Formula	Space group	Case	Functional	Remark	Result
Pt2MnAl	P4/mmm	-	r²SCAN	-	single-crystal elastic constant C11 324 GPa; single-crystal elastic constant C12 76.3 GPa; single-crystal elastic constant C13 155 GPa; single-crystal elastic constant C33 274 GPa; single-crystal elastic constant C44 102 GPa; single-crystal elastic constant C66 69.5 GPa
C12H14O10	P-1	-	HSE06	-	theoretical min. direct gap 4.17 eV; theoretical electronic band gap Eg with SOC included 4.17 eV
Lu3SCl7	P3m1	-	r²SCAN	-	band gap Eg neglecting spin-orbit coupling (r2SCAN) 4.15 eV
F₄Na₂Sr	No. 141	-	r²SCAN	-	formation energy from the elements -3.45 eV atom⁻¹
Cs₂HIS	No. 11	-	r2SCAN+rVV10	-	theoretical minimum direct band gap with spin-orbit coupling 3.81 eV
Tl2AgCeCl6	P21/c	-	r2SCAN+U	-	average Tl Bader charge 0.78 e; average Ag Bader charge 0.66 e; average Ce Bader charge 2.08 e; average Cl Bader charge -0.71 e
Ge₂MoSn	No. 26	-	r²SCAN	-	theoretical band gap Eg 0.00 eV
F₆InKTl₂	No. 14	-	r²SCAN	-	energy above the ground-state hull 0.0 meV atom⁻¹; cohesive energy of the solid 3.81 eV atom⁻¹; mass per unit volume 6.00 g/cm3; formation energy per atom including spin-orbit coupling -2.500 eV atom⁻¹
Cs2BiPuO6	Fm-3m	-	r2SCAN shifted to the HSE06 gap	-	direct optical absorption coefficient α at λ = 589 nm 0.00 per μm; limiting efficiency of a 0.5-micrometre-thick solar cell based on the direct absorption spectrum 10.4 %
BeAlB	F-43m	-	r²SCAN	-	number of electrons in occupied 3p states per Al atom 1.6; normalized first moment of the occupied Al 3p projected density of states about EF -6.33 eV; number of electrons in occupied 2p states per B atom 3.1; normalized first moment of the occupied B 2p projected density of states about EF -4.15 eV
Ca3La2Si4	P21/c	(11-1) surface, ending in half a plane of Ca over La, from the bulk band edges	r²SCAN	-	surface electron affinity χ 2.00 eV
amorphous Hf₁₆.₆₇Si₁₆.₆₇O₆₆.₆₇	-	Fe in an interstitial position, mean over sites	r²SCAN	the same calculation in HSE06 failed its lab check; a learned potential made the glass	trap level Et − Ev (+3/+2) 0.35 eV; trap level Et − Ev (+2/+1) 2.88 eV; trap level Et − Ev (+1/0) 4.12 eV